Calculated properties

Compound & Functional & Remark & Result \\
\hline
Pd(001) on Sc2O3(110) (bixbyite structure) & r²SCAN+rVV10 & this method failed a lab check: a work of adhesion's change between two substrates & interfacial work of separation 1.36 J m⁻²; Wad (capped at 2γ_metal) 1.36 J m⁻²; Young–Dupré contact angle 111 deg \\
Fm-3m CaS(100) on P-4m2 AlGaAs2(001) [zincblende (100)] & r²SCAN+rVV10 & - & interfacial work of separation 0.775 J m⁻²; shortest film–substrate distance 2.50 Å; interface dipole barrier -1.48 eV \\
R-3m BaTiF6(11-20) on I4122 CdAs2(100) & r²SCAN+rVV10 & - & interfacial work of separation 0.24 J m⁻²; shortest film–substrate distance 2.43 Å; interface dipole barrier -0.08 eV \\
monoclinic In2Ge2O7(010)/tetragonal GeO2(100) junction & r²SCAN+rVV10 & - & interfacial work of separation 0.68 J m⁻²; shortest film–substrate distance 1.82 Å; interface dipole barrier -0.93 eV \\
cubic PbSe(110)/monoclinic SrNb2O6(010) junction & r²SCAN+rVV10 & - & interfacial work of separation 0.57 J m⁻²; shortest film–substrate distance 2.56 Å; interface dipole barrier 0.47 eV \\
Fm-3m Pt(111) on P63/mmc Zr3Al3C5(0001) & r²SCAN+rVV10 & - & interfacial work of separation 4.38 J m⁻²; shortest film–substrate distance 2.39 Å; contact potential 3.06 eV \\
Pm-3m SrTl(110) on Pm-3m SrHg(110) & r²SCAN+rVV10 & - & interfacial work of separation 1.39 J m⁻²; shortest film–substrate distance 3.44 Å; contact potential 0.232 eV \\
rhombohedral BaTiF6(01-12)/hexagonal AcBr3(11-20) junction & r²SCAN+rVV10 & - & interfacial work of separation 0.33 J m⁻²; shortest film–substrate distance 2.51 Å; interface dipole barrier -0.59 eV \\
P63/mmc C(0001) on Pm-3m CsPbF3(110) & r²SCAN+rVV10 & this method failed a lab check: work of separation & interfacial work of separation 0.24 J m⁻² \\
Nb(110)/baddeleyite-structured HfO2(001) stack & r²SCAN+rVV10 & this method failed a lab check: a work of adhesion's change between two substrates & interfacial work of separation 2.32 J m⁻²; Wad (capped at 2γ_metal) 2.32 J m⁻²; Young–Dupré contact angle 93.7 deg \\
Re(0001)/Al2SiO5(101) stack & r²SCAN+rVV10 & this method failed a lab check: a work of adhesion's change between two substrates & interfacial work of separation 1.05 J m⁻²; Wad (capped at 2γ_metal) 1.05 J m⁻²; Young–Dupré contact angle 132 deg \\
hexagonal Pm(0001)/tetragonal Cu2ZnGeSe4(101) junction & r²SCAN+rVV10 & this method failed a lab check: work of separation & interfacial work of separation 2.79 J m⁻² \\
cubic SrF2(110)/sulvanite-type Cu3TaTe4(110) junction & r²SCAN+rVV10 & - & interfacial work of separation 0.53 J m⁻²; shortest film–substrate distance 1.91 Å; interface dipole barrier -0.82 eV \\
Ni(111)/Ti2N(111) stack & r²SCAN+rVV10 & this method failed its lab check & interfacial work of separation 3.70 J m⁻²; Wad (capped at 2γ_metal) 3.70 J m⁻²; Young–Dupré contact angle 60 deg \\
rutile-type RuO2(101)/D8m W5Si3(110) junction & r²SCAN+rVV10 & - & interfacial work of separation 3.61 J m⁻²; shortest film–substrate distance 1.84 Å; contact potential 0.591 eV \\
cubic Fe(100)/rock-salt NiO(100) junction & r²SCAN+rVV10 & this method failed a lab check: work of separation & interfacial work of separation 3.26 J m⁻² \\
Chevrel-phase Mo3Te4(01-12)/fcc Cu(100) junction, coincidence cell 3 & r²SCAN+rVV10 & - & interfacial work of separation 0.996 J m⁻²; shortest film–substrate distance 2.43 Å; contact potential 0.545 eV \\
Cu(111)/Ti2N(111) stack & r²SCAN+rVV10 & - & interfacial work of separation 2.80 J m⁻²; Wad (capped at 2γ_metal) 2.80 J m⁻²; Young–Dupré contact angle 59 deg; equilibrium interface separation deq 2.12 Å \\
Fm-3m Al(100) on P-4m2 CdZnTe2(001) [zincblende (100)] & r²SCAN+rVV10 & this method failed a lab check: work of separation & interfacial work of separation 0.59 J m⁻² \\
pyroxene-type BiGaO3(010)/rhombohedral Ga2O3(01-12) junction, coincidence cell 2 & r²SCAN+rVV10 & - & interfacial work of separation 0.641 J m⁻²; shortest film–substrate distance 2.04 Å; interface dipole barrier -1.58 eV \\
hexagonal Hf(0001)/trigonal SnS2(0001) junction & r²SCAN+rVV10 & this method failed a lab check: work of separation & interfacial work of separation 3.56 J m⁻² \\
hexagonal NbSe2(0001)/orthorhombic Rb2ZnCl4(001) junction & r²SCAN+rVV10 & this method failed a lab check: work of separation & interfacial work of separation 0.238 J m⁻² \\
I41/a SrWO4(101) on P63/mmc CaIn2P2(0001) & r²SCAN+rVV10 & - & interfacial work of separation 0.53 J m⁻²; shortest film–substrate distance 2.27 Å; interface dipole barrier -1.93 eV \\
fcc Ni(100)/cubic HfRu(100) junction & r²SCAN+rVV10 & - & interfacial work of separation 4.82 J m⁻²; shortest film–substrate distance 2.37 Å; contact potential 0.72 eV \\
cubic PbTiO3(100)/orthorhombic PtGeSe(010) junction & r²SCAN+rVV10 & - & interfacial work of separation 0.492 J m⁻²; shortest film–substrate distance 2.78 Å; interface dipole barrier 0.139 eV \\
tetragonal SnO(001)/orthorhombic Pb2OClF(010) junction & r²SCAN+rVV10 & - & interfacial work of separation 0.208 J m⁻²; shortest film–substrate distance 3.12 Å; interface dipole barrier -0.0600 eV \\
Ia-3 Sc2O3(110) on Pm-3m CsPbBr3(110) & r²SCAN+rVV10 & - & interfacial work of separation 0.687 J m⁻²; shortest film–substrate distance 2.20 Å; interface dipole barrier -0.979 eV \\
polar orthorhombic ZrO2(100)/cubic Rb2PtCl6(100) junction & r²SCAN+rVV10 & - & interfacial work of separation 0.295 J m⁻²; shortest film–substrate distance 2.88 Å; interface dipole barrier 1.15 eV \\
I-42m Ag2BaGeS4(001) on I4/mmm Ba2SnO4(001) & r²SCAN+rVV10 & - & interfacial work of separation 0.437 J m⁻²; shortest film–substrate distance 2.24 Å; interface dipole barrier 1.78 eV \\
Pm-3m FeNi3(100) on Fd-3m MgSc2S4(100) & r²SCAN+rVV10 & this method failed a lab check: work of separation & interfacial work of separation 1.90 J m⁻² \\
cubic InP(110)/cubic KMnF3(110) junction, coincidence cell 2 & r²SCAN+rVV10 & - & interfacial work of separation 0.788 J m⁻²; shortest film–substrate distance 2.25 Å; interface dipole barrier 0.946 eV \\
bct In(001)/defect chalcopyrite ZnIn2Se4(100) junction & r²SCAN+rVV10 & this method failed a lab check: work of separation & interfacial work of separation 0.57 J m⁻² \\